DFT results

At the r²SCAN+U level, Ag2NiO3 in C2/m, no. 12 shows a cell volume of 298.8 Å³ and a number of formula units Z of 4.
According to r2SCAN, CsMg4Ga5Te12 in P1 has a cell volume (22 atoms) of 748.9 Å³.
At the SevenNet-l3i5 (machine-learned potential) level, RbSb in P212121, no. 19 shows a cell volume of 714.8 Å³ and a number of atoms in the cell of 16.
At the r2SCAN level, BAl3N2P2 in P3m1, no. 156 shows a cell volume of 113.6 Å³ and a number of formula units Z of 1.
At the PBEsol level, ZrTiC2 in R-3m shows a cell volume (hexagonal axes, 12 atoms) of 135.8 Å³.
At the rev-vdW-DF2 level, CoIrGe2Si2 in R-3m, no. 166 shows a cell volume (hexagonal axes) of 273.1 Å³ and a number of atoms in the cell of 18.
According to r2SCAN, FeCo4Pt in P6/mmm, no. 191 has a cell volume of 71.71 Å³ and a number of formula units Z of 1.
According to r2SCAN, Ba2PbYCu3O7 in Cm, no. 8 has a cell volume of 417.2 Å³ and a number of formula units Z of 2.
At the r2SCAN level, ScRh2Al3 in P6/mmm, no. 191 shows a cell volume (Z = 3) of 292.9 Å³.
According to r2SCAN, Y(SH)S in P21/m, no. 11 has a cell volume (8 atoms) of 153.4 Å³ and a volume per atom of 19.17 Å³.
According to r2SCAN, Lu2Mg5S8 in Immm, no. 71 has a cell volume of 588.0 Å³ and a number of formula units Z of 2.
According to vdW-DF-cx, Ta2PdS6 in C2/m, no. 12 has a cell volume (18 atoms) of 338.3 Å³.
According to r2SCAN, LiLa2Mg3 in P4332, no. 212 has a cell volume (Z = 4) of 669.4 Å³ and a volume per atom of 27.89 Å³.
At the r²SCAN+rVV10 level, CdCN2 (cadmium cyanamide) in R-3m, no. 166 shows a cell volume (hexagonal axes) of 156.1 Å³, a number of atoms in the cell of 12 and a volume per atom of 13.01 Å³.
According to MACE-MPA-0 (machine-learned potential), Cu2GeSiO6 in R3, no. 146 has a cell volume (hexagonal axes) of 291.2 Å³ and a number of formula units Z of 3.
At the r²SCAN+D3(BJ) level, In5SbS9 in P31m, no. 157 shows a cell volume of 344.9 Å³, a number of formula units Z of 1 and a volume per atom of 22.99 Å³.
At the PBE level, Li2TiMoO6 in Pmm2, no. 25 shows a cell volume of 126.3 Å³ and a number of formula units Z of 1.
According to r2SCAN, BaAu6Al in P4/mmm, no. 123 has a cell volume (Z = 1) of 174.3 Å³ and a volume per atom of 21.79 Å³.
According to SevenNet-l3i5 (machine-learned potential), SbSeO in I4/mmm, no. 139 has a cell volume (Z = 4) of 235.5 Å³ and a volume per atom of 19.63 Å³.
According to SevenNet-0 (machine-learned potential), MoNiCu in P-6m2, no. 187 has a cell volume (3 atoms) of 38.45 Å³.
According to r2SCAN, Sr2YIrO6 in P21/c has a cell volume of 274.6 Å³ and a number of atoms in the cell of 20.
According to r2SCAN, CaMg2MoN4 in Pmn21, no. 31 has a cell volume of 223.2 Å³, a number of formula units Z of 2 and a volume per atom of 13.95 Å³.
At the PBE level, HfTi2Mo2 in R-3m, no. 166 shows a cell volume (hexagonal axes, Z = 3) of 260.7 Å³.
At the PBEsol level, RaSrSeTe in R3m, no. 160 shows a cell volume (hexagonal axes) of 445.5 Å³ and a number of formula units Z of 3.
At the SevenNet-l3i5 (machine-learned potential) level, Pr2O2S (praseodymium oxysulfide) in P-3m1, no. 164 shows a cell volume (5 atoms) of 96.67 Å³.
According to PET-MAD-S 1.6 (machine-learned potential), HfZrC2 in Fd-3m, no. 227 has a cell volume of 821.5 Å³ and a number of formula units Z of 16.
At the r2SCAN level, RhPdCu6 in P4/mmm, no. 123 shows a cell volume (Z = 1) of 98.13 Å³.
At the PET-MAD-S 1.6 (machine-learned potential) level, Mo2W3N5 in P-6m2, no. 187 shows a cell volume of 101.1 Å³ and a number of formula units Z of 1.
According to r2SCAN, HfZrNi2 in Amm2, no. 38 has a cell volume of 130.1 Å³ and a number of formula units Z of 2.
According to PBE0-1/3, Cd4Zn2STe5 in P3m1, no. 156 has a cell volume (12 atoms) of 374.7 Å³.
At the r2SCAN level, ordered CdSn0.5Si0.5As2 in I-42m, no. 121 shows a cell volume of 418.0 Å³ and a number of atoms in the cell of 16.
At the PBEsol level, RaSr2F6 in I4/mmm, no. 139 shows a cell volume (18 atoms) of 316.1 Å³ and a volume per atom of 17.56 Å³.